Simulation summary

Formula, Symmetry, Case, Functional, Remark, Result
Y5ZrSb6, C2/m, "neutral Y interstitial, 36-atom cell", DFT (r2SCAN), -, density of states within about 0.4 eV of the Fermi level 0.406 states/eV per atom
Ta3Mo2, I4/mmm, -, DFT (r2SCAN), -, states at the Fermi level per eV per atom of its element (Ta 5d) 0.63; states at the Fermi level per eV per atom of its element (Mo 4d) 0.89
C2H5IN6PbS, P2_1/c, -, r2SCAN+rVV10, -, energy above hull 256 meV/atom; cohesive energy 4.03 eV/atom; density 3.67 g/cm³; formation energy with spin-orbit coupling -0.044 eV/atom
Li3HoBi2S6, C2/m, -, r2SCAN shifted to the HSE06 gap, -, refractive index at 589 nm (perpendicular to the ab plane) 2.91; refractive index at 589 nm (along a) 3.11; refractive index at 589 nm (along b) 3.11
amorphous N43Si31H26 at 2.112 g/cm³, -, -, r2SCAN+rVV10, a learned potential made the glass, harmonic heat capacity (100 K) 0.220 J/(g K); harmonic heat capacity (150 K) 0.393 J/(g K); harmonic heat capacity (200 K) 0.556 J/(g K); harmonic heat capacity (250 K) 0.703 J/(g K); harmonic heat capacity (300 K) 0.830 J/(g K); harmonic heat capacity (400 K) 1.03 J/(g K)
erbium bismuthide on a diamond(110) substrate, -, -, DFT (r2SCAN), -, interface energy 4.40 J/m²
BeHgZn2S4, R3m, under uniaxial strain of +0.75% in the [1-100] direction, DFT (PBEsol), doubtful, static dielectric constant 11.3
Fe2MnGa, I4/mmm, -, DFT (r2SCAN), -, "electrons per atom (filled shells, Ga 4p) 2.8; band centre from the Fermi level (filled shells, Ga 4p) -3.78 eV"
Rb2DyBiSe4, P2/m, -, r2SCAN+rVV10, -, hole mass (along a) 0.36 m_e; hole mass (along b) 2.0 m_e; hole mass (normal to the ab plane) 5.2 m_e
Cu3Si (tricopper silicide), P6_3/mmc, -, DFT (r2SCAN), -, interband ε2 (3 eV) 13; interband ε2 (5 eV) 7.9
BiUTiO6, P-31c, -, hybrid DFT (HSE06), -, computed least direct gap 3.16 eV
NaAu(IO3)4, P1, "F-on-O substitution (FO), at (0.85, 0.34, 0.55), Wyckoff 1a", r2SCAN with HSE06 band edges, -, zero phonon line (hole capture at charge 0) 2.60 eV; relaxation energy (hole capture at charge 0) 0.89 eV; mean phonon energy (hole capture at charge 0) 64 meV; classical barrier to nonradiative capture (hole capture at charge 0) 0.82 eV; emission peak if radiative (hole capture at charge 0) 1.71 eV; emission width at 300 K (hole capture at charge 0) 0.61 eV